First-principles data

Sr3Ga2Al2 (C2/m), Cd-for-Al substitution, 1 in 8
functional: PBEsol
ΔE_sub: 0.1 eV

Sc4Si3 (I-43d), As-for-Si substitution, 1 in 12
functional: SevenNet-l3i5 (machine-learned potential)
ΔE_sub: -1.2 eV

MnPdCu4 (F-43m), Mg-for-Mn substitution, 1 in 4
functional: r²SCAN
ΔE_sub: -0.4 eV

Ca3Ni2Sn4 (C2/m), Ga-for-Sn substitution (9-fold site), 1 in 16
functional: PBEsol
ΔE_sub: 0.0 eV

YRh2Zn3 (P6/mmm), Li substituting for Zn, 1 in 18
functional: HSE06
ΔE_sub: 0.6 eV

Y8Sb3PTe4 (R-3m), Pb-for-Sb substitution, 1 in 6
functional: SevenNet-0 (machine-learned potential)
ΔE_sub: 1.2 eV

tetragonal AgGaS2, Ru-for-Ga substitution, 1 in 10
functional: HSE06
ΔE_sub: 2.8 eV

Ba2AuTe2F2 (P-4m2), I-for-Te substitution, 1 in 8
functional: HSE06
remark: doubtful: it includes the strain energy of another functional's geometry
ΔE_sub: -1.4 eV

CaLa2SnN (P2/m), S-for-N substitution, 1 in 6
functional: HSE06
ΔE_sub: -0.4 eV

beta-ZnC2O4, Cd-for-Zn substitution, 1 in 4
functional: MS1
remark: doubtful: it includes the strain energy of another functional's geometry
ΔE_sub: 0.6 eV

MgRh2BiO6 (R3), F substituting for O (3-fold site), 1 in 24
functional: PBEsol
ΔE_sub: -0.5 eV

CaGa2As2O7 (R32), S-for-O substitution (2-fold site), 1 in 21
functional: r²SCAN
ΔE_sub: 2.6 eV

BaNCOI (Pnma), P-for-C substitution, 1 in 8
functional: r²SCAN
ΔE_sub: 1.2 eV

Y2H2ClI3 (P3m1), Br-for-Cl substitution, 1 in 4
functional: rVV10
ΔE_sub: 0.4 eV

YAg5 (F-43m), Zn-for-Ag substitution (6-fold site), 1 in 20
functional: MS1
remark: doubtful: it includes the strain energy of another functional's geometry
ΔE_sub: -0.4 eV

TiIrCo4 (F-43m), Fe-for-Co substitution, 1 in 16
functional: rMS-RPBEl
remark: doubtful: it includes the strain energy of another functional's geometry
ΔE_sub: -0.2 eV

Zr3AlN (Cmcm), Sc substituting for Zr (15-fold site), 1 in 18
functional: SOGGA
ΔE_sub: 0.2 eV

Ca4IrO6 (R-3c), Sb-for-Ir substitution, 1 in 4
functional: r²SCAN
remark: doubtful
ΔE_sub: -2.3 eV

ScPd6Sb (P4/mmm), As substituting for Sb, 1 in 4
functional: r²SCAN
ΔE_sub: 0.9 eV

La2Pd4InAl3 (C222), Zn substituting for Al (5-fold site), 1 in 9
functional: PBEsol
ΔE_sub: 0.7 eV

A15 V3Au (Pm-3n), Hf-for-vanadium substitution, 1 in 24
functional: PBEsol
ΔE_sub: 0.0 eV

La3NTe3 (C2/m), C-for-N substitution, 1 in 4
functional: r²SCAN
ΔE_sub: 3.8 eV

NbO (Pm-3m), Cu-for-Nb substitution, 1 in 12
functional: PBEsol
ΔE_sub: 2.7 eV

Pd4Ga3Ge (R3), Pb-for-Ga substitution, 1 in 12
functional: r2SCAN+SOC
remark: doubtful: it includes the strain energy of another functional's geometry
ΔE_sub: 1.7 eV